Calculated properties

## Sn3PbO8 (space group Immm, No. 71)
PBEsol results
density: 7.545 g/cm³
avg. NN distance rNN: 2.078 Å
unit-cell edge length a: 6.530 Å
unit-cell edge length b: 6.816 Å
c-axis lattice parameter: 6.837 Å
average nearest-neighbor distance around Pb (CN = 6): 2.157 Å

## WSe4 (space group C2/c, No. 15)
r2SCAN+rVV10 results
density: 7.48 g/cm³
decomposition energy ΔEd (compound minus competing phases): 151 meV atom⁻¹
energy of cohesion: 4.06 eV/atom
DOS at EF: 0.53 per eV per atom

## TiFeSb (space group F-43m)
r²SCAN results
density: 6.94 g/cm³
decomposition energy ΔEd (compound minus competing phases): 22 meV atom⁻¹
energy of cohesion: 4.32 eV/atom
DOS at EF: 0.40 per eV per atom

## Rb4NiO5 (space group P-1, No. 2)
r2SCAN+U results
density: 3.81 g/cm³
decomposition energy ΔEd (compound minus competing phases): 54 meV atom⁻¹

## DyAuSi (space group P63mc)
r²SCAN results
density: 10.49 g/cm³
decomposition energy ΔEd (compound minus competing phases): -19 meV atom⁻¹
DOS at EF: 0.40 per eV per atom

## Zn3H2Cl4 (space group Fdd2, No. 43)
r²SCAN results
density: 2.54 g/cm³
energy of cohesion: 2.48 eV/atom

## CsZrSnF7 (space group P-1)
r²SCAN results
density: 4.38 g/cm³
energy of cohesion: 4.96 eV/atom

## YbZnGaH (space group P4/nmm, No. 129)
PBE results
density: 8.23 g/cm³
decomposition energy ΔEd (compound minus competing phases): 48 meV atom⁻¹
energy of cohesion: 2.33 eV/atom
DOS at EF: 0.53 per eV per atom

## CrAu2 (space group C2/m, No. 12)
r²SCAN results
density: 14.75 g/cm³
energy of cohesion: 3.55 eV/atom
DOS at EF: 0.37 per eV per atom

## Ti2RhIrSn2 (space group P21/m), no spin
r2SCAN+rVV10 results
density: 9.94 g/cm³
energy of cohesion: 5.56 eV/atom
DOS at EF: 0.675 per eV per atom

## SiTe (space group R-3m, No. 166)
r2SCAN+D4 results
density: 4.97 g/cm³
DOS at EF: 0.07 per eV per atom

## BPO4 (space group P3_221, No. 154), at 15 GPa
PBEsol results
density: 3.449 g/cm³
avg. NN distance rNN: 1.460 Å
d_min(B–any atom): 1.442 Å
experimental value: BPO4 (high-pressure trigonal, quartz form, P3121): density = 3.069 g/cm³ (X-ray density)

## Th3P4-type Np3As4
PBE results
density: 10.90 g/cm³
decomposition energy ΔEd (compound minus competing phases): -6 meV atom⁻¹
energy of cohesion: 4.57 eV/atom
DOS at EF: 2.46 per eV per atom

## Li5Ni3O8 (space group P2/c, No. 13)
r²SCAN results
density: 4.40 g/cm³
decomposition energy ΔEd (compound minus competing phases): 9 meV atom⁻¹
energy of cohesion: 4.42 eV/atom

## Ba2CdSi2O7 (space group P-42_1m, No. 113)
r²SCAN results
density: 4.74 g/cm³
decomposition energy ΔEd (compound minus competing phases): -13 meV atom⁻¹
energy of cohesion: 5.79 eV/atom

## NaBrO3 (space group P2_13, No. 198)
PBE results
density: 3.14 g/cm³
decomposition energy ΔEd (compound minus competing phases): 60 meV atom⁻¹
energy of cohesion: 2.94 eV/atom
experimental value: density = 3.339 g/cm³